First-principles data

Compound & Symmetry & System & Method & Result \\
\hline
InAl5As3Sb3 & P3m1 & -1.5% biaxial strain in (11-20), no Poisson relaxation & hybrid DFT (HSE06) & mean nearest-neighbor separation 2.523 Å; shortest Sb–X distance (X in the first shell) 2.598 Å; distance from Sb to its farthest first-shell neighbor 2.633 Å \\
ZnAlON & Pmc21 & - & DFT (r2SCAN) & bandgap temperature coefficient dE_g/dT at 300 K -0.47 meV/K; zero-point motion correction to the bandgap -321 meV; band gap renormalization at 300 K -396 meV; band gap shift ΔEg at 300 K relative to 0 K -75 meV; isotropic average of the electronic dielectric tensor 4.20 \\
CePu4O10 & I4/mmm & - & DFT (r2SCAN) & heat of formation -3.60 eV atom⁻¹ \\
TaAu & P4/nmm & -2.4% uniaxial strain along [100] & AM05 & density of states within about 0.2 eV of the Fermi energy 0.792 states/eV per atom; average Fermi velocity 4.953 10⁵ m/s \\